Computed values

Within r2SCAN, lithium tetrafluoroberyllate (R-3, #148) is found to have a conventional cell volume (hexagonal axes, Z = 18) of 1348 Å³.